DFT results

According to r²SCAN, Ti2PbN (P6_3/mmc) has a theoretical density of 8.66 g/cm³, an energy above the convex hull of competing phases of 52 meV atom⁻¹, an E_coh per atom of 5.28 eV/atom and an electronic density of states at the Fermi level N(EF) of 0.57 per eV per atom.
At the r²SCAN level, CoMnSe2 (P-4m2) shows a theoretical density of 4.89 g/cm³.
At the r²SCAN level, BaReOsP2 (I-4m2) shows a theoretical density of 9.41 g/cm³, an energy above the convex hull of competing phases of 36 meV atom⁻¹, an E_coh per atom of 5.60 eV/atom and an electronic density of states at the Fermi level N(EF) of 0.48 per eV per atom.
At the r²SCAN level, LuMnFe (P-3m1) shows a theoretical density of 9.45 g/cm³, an energy above the convex hull of competing phases of 55 meV atom⁻¹, an E_coh per atom of 4.11 eV/atom and an electronic density of states at the Fermi level N(EF) of 0.77 per eV per atom.
According to r2SCAN+rVV10, TlSb2O3I (R3) has a theoretical density of 5.85 g/cm³, an energy above the convex hull of competing phases of 115 meV atom⁻¹ and an E_coh per atom of 3.69 eV/atom.
At the r²SCAN level, CaMn2Si2 (I4/mmm) shows a theoretical density of 3.89 g/cm³, an energy above the convex hull of competing phases of -22 meV atom⁻¹, an E_coh per atom of 4.07 eV/atom and an electronic density of states at the Fermi level N(EF) of 0.33 per eV per atom.
At the r²SCAN level, LiNdO2 (P2_1/c) shows a theoretical density of 6.15 g/cm³ and an energy above the convex hull of competing phases of -9 meV atom⁻¹.
At the r²SCAN level, In2O2(CN2) (P2/m) shows a theoretical density of 4.94 g/cm³, an energy above the convex hull of competing phases of 157 meV atom⁻¹ and an E_coh per atom of 4.70 eV/atom.
At the r²SCAN level, YbNi2 (Fd-3m) shows a theoretical density of 11.01 g/cm³, an energy above the convex hull of competing phases of -35 meV atom⁻¹, an E_coh per atom of 4.09 eV/atom and an electronic density of states at the Fermi level N(EF) of 1.66 per eV per atom.
At the r2SCAN+rVV10 level, EuSn2Cl6 (P-62m) shows a theoretical density of 4.62 g/cm³, an E_coh per atom of 3.64 eV/atom and an electronic density of states at the Fermi level N(EF) of 0.43 per eV per atom.
According to r²SCAN, Y2Co3P4 (P-4m2) has a theoretical density of 5.94 g/cm³, an energy above the convex hull of competing phases of 52 meV atom⁻¹, an E_coh per atom of 5.05 eV/atom and an electronic density of states at the Fermi level N(EF) of 0.37 per eV per atom.
According to r²SCAN, 1T-manganese disulphide has a theoretical density of 3.38 g/cm³ and an E_coh per atom of 3.83 eV/atom. When MnS2 (hauerite, Pa-3) is measured, the density is 3.5 g/cm³ (specific gravity of mineral).